Simulation summary

Formula  Space group  Method  Remark  Magnetic moment per atom [μ_B/atom]
hexagonal Zn3CoNb2  P6_3/mmc  DFT (r2SCAN)  -  0.0
tetragonal Cr2W3  P4/mmm  DFT (r2SCAN)  -  0.0
monoclinic IrMgCa2O6  P2_1/c  DFT (r2SCAN)  -  0.0
orthorhombic BiBeP  Pbcm  r²SCAN+rVV10  -  0.0
orthorhombic Ba2YCu3O7 (yttrium barium copper oxide)  Pmmm  rVV10  -  0.0
monoclinic Zr2Hf3Si4  P2_1/c  DFT (r2SCAN)  -  0.0
K2CdCrCl6  P21/c  r²SCAN+U+rVV10  -  0.4
L21 AlRh2Mn  -  r²SCAN+SOC  -  1.1
Ba7Pt2Au2In  I4/mmm  DFT (r2SCAN)  -  0.0
L12 Pd3Cr  -  r²SCAN+rVV10  not the ground state  0.8
monoclinic Ru6Mn7  C2  DFT (r2SCAN)  -  0.0
TiSnWO7  P21  r²SCAN+rVV10  -  0.0